Ni2AuGa [P4/mmm] was studied in DFT-r2SCAN, where its unit-cell volume (Z = 1) equals 51.69 Å³ and its volume per atom equals 12.92 Å³. Within DFT (LDA), Sn2GeSi [#25] is found to have a unit-cell volume of 105.7 Å³ and a number of formula units Z of 1. Se2O5 [#14] was studied in r²SCAN+rVV10, where its unit-cell volume (Z = 4) equals 424.5 Å³. ordered CdS0.6Se0.4 [#119] was studied in DFT-PBEsol, where its unit-cell volume (20 atoms) equals 522.6 Å³. B3 ZnO was studied in SevenNet-l3i5 (machine-learned potential), where its unit-cell volume equals 99.10 Å³ and its number of formula units Z equals 4. Mn3Pt [#139] was studied in DFT-r2SCAN, where its unit-cell volume (8 atoms) equals 116.9 Å³ and its volume per atom equals 14.61 Å³. SrTeO4 [Pbcn] was studied in r²SCAN+rVV10, where its unit-cell volume equals 365.5 Å³, its number of formula units Z equals 4 and its volume per atom equals 15.23 Å³. Fe2Co3Pt2Ni [#38] was studied in PET-OMat-S (machine-learned potential), where its unit-cell volume equals 198.9 Å³ and its number of formula units Z equals 2. MgCu2GeTe4 [#121] was studied in DFT-r2SCAN, where its unit-cell volume equals 455.1 Å³ and its number of atoms in the cell equals 16. MnNiGe [P4/nmm] was studied in DFT-r2SCAN, where its unit-cell volume (6 atoms) equals 80.76 Å³. Within DFT-PBEsol, Na6CSe [#187] is found to have a unit-cell volume (8 atoms) of 179.6 Å³. Within PET-OMat-S (machine-learned potential), PtNiSi2 [#99] is found to have a unit-cell volume of 53.19 Å³ and a number of formula units Z of 1. Within DFT-PBEsol, ordered In0.5Ga0.5Se [#160] is found to have a unit-cell volume (hexagonal axes) of 267.2 Å³ and a number of atoms in the cell of 12. GeTe [#36] was studied in r²SCAN+D4, where its unit-cell volume equals 224.6 Å³, its number of atoms in the cell equals 8 and its volume per atom equals 28.08 Å³. Within DFT-r2SCAN, MnZn5In11AlSn6Sb24 [#1] is found to have a unit-cell volume (48 atoms) of 1596 Å³. NaAg2BiCl6 [#146] was studied in DFT-r2SCAN, where its unit-cell volume (hexagonal axes) equals 782.7 Å³, its number of atoms in the cell equals 30 and its volume per atom equals 26.09 Å³.